| Formula | Space group | System | Functional | Remark | Defect formation energy at mid-gap [eV] |
|---|---|---|---|---|---|
| Ca₂HfZrO₆ | P2₁/c, #14 | Zr-site vacancy (VZr), at the allowed chemical potentials that minimize its formation energy | r2SCAN with HSE06 band edges | - | 2.49 |
| SrZr₆O₂F₂₂ | P6₃mc, #186 | O-site vacancy (VO), 2b site (1/3, 2/3, 0.35), under the growth conditions most favorable for the defect | r2SCAN with HSE06 band edges | further charges may be stable; The perfect crystal gains by a distortion that a defect or a carrier set off in another calculation, so it is probably unstable at 0 K, and these numbers are for the undistorted form | -3.66 |
| cubic SrTiO₃ | - | Ni substitutional on Ti (NiTi), at the allowed chemical potentials that minimize its formation energy | r2SCAN with HSE06 band edges | further charges may be stable; The perfect crystal gains by a distortion that a defect or a carrier set off in another calculation, so it is probably unstable at 0 K, and these numbers are for the undistorted form | 0.25 |
| paralaurionite (Pb(OH)Cl) | - | S substitutional on O (SO), at the allowed chemical potentials that minimize its formation energy | r2SCAN+rVV10 with HSE06 band edges | - | 1.81 |
| Mg₃TeSe₂ | Cc, #9 | vanadium substitutional on Mg, Wyckoff site 4a, (x, y, z) = (0.03, 0.41, 0.02), atomic chemical potentials minimizing the defect formation energy | r2SCAN+rVV10 with HSE06 band edges | - | 1.20 |
| Sn(SO₃)₂ | P2₁/c, #14 | H at an interstitial site (Hᵢ), at the allowed chemical potentials that minimize its formation energy | r2SCAN with HSE06 band edges | - | 1.21 |
| SrAgP | P6₃/mmc, #194 | Cd substitutional on Ag (CdAg), at the allowed chemical potentials that minimize its formation energy | r2SCAN with HSE06 band edges | - | 0.89 |